DFT-PBEsol run on SrGeF₆ (strontium hexafluorogermanate) in No. 148 (remark: doubtful) finished: cell volume (hexagonal axes) = 403.4 Å³, number of formula units Z = 3
r²SCAN+rVV10 run on BaYBr₄ in No. 15 finished: unit-cell volume = 749.8 Å³, number of atoms in the cell = 24
DFT-PBEsol run on ScZr₄TiGe₄ in No. 83 finished: unit cell volume = 184.8 Å³, number of formula units Z = 1
DFT-PBEsol run on GaB₃P₃Sb in No. 8 finished: volume of the unit cell (Z = 2) = 239.7 Å³, volume per atom = 14.98 Å³
PET-OMat-S (machine-learned potential) run on Ni₃AgAl₄ in No. 65 finished: volume of the conventional unit cell = 208.9 Å³, number of atoms in the cell = 16
DFT-r2SCAN run on Mn₂TlAsTe in No. 107 finished: unit cell volume (10 atoms) = 264.0 Å³, volume per atom = 26.40 Å³
MS2 run on chalcopyrite silver aluminum diselenide finished: cell volume = 388.8 Å³, number of formula units Z = 4
PBE+D3(BJ) run on In3GaSe4 in Pm finished: cell volume (16 atoms) = 449.3 Å³